{"formula": "Pb2YSbO6", "sg": "Fm-3m, no. 225", "xc": "DD-RSH-CAM", "calculated band gap [eV]": 4.44}
{"formula": "B2CS", "sg": "I-42d", "xc": "r2SCAN", "shear modulus [GPa]": 224, "Young's modulus [GPa]": 502, "Poisson ratio": 0.12, "density [g/cm³]": 3.09, "hydrostatic bulk modulus [GPa]": 219, "universal anisotropy index": 0.07}
{"formula": "TiFe2Cd", "sg": "P4/mmm, no. 123", "xc": "PBEsol", "remark": "doubtful", "volume [Å³ per atom]": 13.9}
{"formula": "crystalline Mo3Ta/a-Al2O3", "xc": "r2SCAN", "remark": "a learned potential made the glass; this method failed its lab check", "effective work function [eV]": 4.141}
{"formula": "Sn (100) on top of sinoite-structured Si2N2O (010)", "xc": "r2SCAN+rVV10 with HSE06 band edges", "electron barrier [eV]": 4.16}
{"formula": "HfCuZn(10-10) slab", "sg": "P-62m, no. 189", "case": "5.8-Å-thick slab", "xc": "HSE06", "remark": "doubtful: it includes the strain energy of another functional's geometry", "surface energy [J/m²]": 2.23}
{"formula": "monoclinic HfO2", "case": "nearest-neighbor Sr_Hf–Ba_Hf pair", "xc": "HSE06", "remark": "the host may rearrange around Ba_Hf–Sr_Hf(0)", "metastable transition level above valence band (0/-1) [eV]": 2.01, "metastable transition level below conduction band (0/-1) [eV]": 3.68}
{"formula": "BeSiN2", "sg": "P-4m2, no. 115", "case": "temperature: 300, grain: 20", "xc": "Boltzmann equation in r2SCAN", "mean lattice thermal conductivity at 300 K by the Boltzmann equation in r2SCAN [W/(m K)]": 271.58, "lattice thermal conductivity in its worst direction at 300 K by the Boltzmann equation in r2SCAN [W/(m K)]": 173.15, "ratio of the best direction's lattice thermal conductivity to the worst's at 300 K by the Boltzmann equation in r2SCAN": 1.85, "mean width of the phonons, as a share of their frequency, at 300 K by the Boltzmann equation in r2SCAN [%]": 0.13, "share of the lattice thermal conductivity that is tunnelling between modes at 300 K by the Boltzmann equation in r2SCAN [%]": 0.03, "mean lattice thermal conductivity in r2SCAN at 300 K in grains of 20 nm [W/(m K)]": 38.3}
{"formula": "Rh3NiGa2", "sg": "P4/mmm", "case": "(110) surface, 4.2 Å film", "xc": "PBEsol", "remark": "doubtful", "density of states within about 0.2 eV of the Fermi level [states/eV per atom]": 1.024}
{"formula": "Ta3WS7Se", "sg": "Cm", "case": "Cl substituting for S (site 2 of 7), 1 in 21", "xc": "r2SCAN+D3(BJ)", "density of states within about 0.4 eV of the Fermi level [states/eV per atom]": 0.465}
{"formula": "CaHf(AsO4)2", "sg": "I-4m2, no. 119", "xc": "r2SCAN", "nearest neighbours (As–O) [Å]": 1.68, "nearest neighbours (Hf–O) [Å]": 2.18, "nearest neighbours (Ca–O) [Å]": 2.27}
{"formula": "Fr2NaPbF6", "sg": "Fm-3m, no. 225", "xc": "HSE06", "calculated least direct gap [eV]": 1.52, "calculated band gap with spin-orbit coupling [eV]": 1.26}
{"formula": "Cu2O3", "sg": "Fdd2, no. 43", "case": "point defect O_i", "xc": "HSE06", "remark": "further charges may be stable", "transition level above valence band (+1/0) [eV]": 0.28, "transition level below conduction band (+1/0) [eV]": 1.27}
{"formula": "Pr2Ge2O7", "sg": "P1, no. 1", "xc": "HSE06", "remark": "4f levels left out", "calculated band gap [eV]": 5.54}
{"formula": "La3Fe2Cr2CmO12", "sg": "Pmm2", "xc": "r2SCAN+U shifted to the HSE06 gap", "onset of direct absorption at 1 per μm [eV]": 3.66, "calculated onset above band gap [eV]": 0.12, "onset of direct absorption at 10 per μm [eV]": 3.84, "direct absorption at 589 nm [per μm]": 0.00, "efficiency of an ideal solar cell 0.5 μm thick by direct absorption [%]": 0.7}
{"formula": "Se-Ge-Te glass (18 at.% Ge and 12 at.% Te, balance Se)", "xc": "r2SCAN with HSE06's shift", "remark": "a learned potential made the glass", "refractive index at 1550 nm": 2.716}
{"formula": "Ca3Pt4Al7", "sg": "C2/m", "xc": "r2SCAN", "plasma frequency [eV]": 3.80, "rms Fermi velocity [×10⁵ m/s]": 5.30, "resistivity times mean free path [×10⁻¹⁶ Ω m²]": 19.4, "lowest plasma frequency [eV]": 2.62, "highest plasma frequency [eV]": 4.95, "resistivity times mean free path along best axis [×10⁻¹⁶ Ω m²]": 11.9}
{"formula": "Rb3(B12H12)Cl", "sg": "R-3m, no. 166", "case": "electron transport", "xc": "r2SCAN with spin–orbit coupling", "Seebeck coefficient at 300 K (doping 1e+18 per cm³) [μV/K]": -390, "Seebeck coefficient at 300 K (doping 1e+19 per cm³) [μV/K]": -201, "Seebeck coefficient at 300 K (doping 1e+20 per cm³) [μV/K]": -62}
{"formula": "Ta3VSe6", "sg": "P6322, no. 182", "xc": "r2SCAN", "volume [Å³ per atom]": 20.2}
{"formula": "L21 GdCu2In", "xc": "OFR2", "net magnetic moment [μB per atom]": 1.76}
{"formula": "YPd3 on GaN(10-10)", "xc": "r2SCAN with HSE06 band edges", "remark": "this method failed its lab check", "electron barrier [eV]": 0.99, "hole barrier [eV]": 2.17}
{"formula": "CdSnxGe1−xAs2 (x = 0.25)", "sg": "I-42d, no. 122", "case": "random solid solution", "xc": "r2SCAN+rVV10", "formation energy [eV per atom]": -0.14}
{"formula": "Ga5N3Sb2", "sg": "R3m, no. 160", "xc": "PET-OMat-S (machine-learned potential)", "lowest optical phonon at the zone centre (negative if imaginary) [cm⁻¹]": -27.74}
{"formula": "Sr3LaPd4", "sg": "P4/mmm, no. 123", "xc": "r2SCAN", "states at the Fermi level [per eV per atom]": 0.35}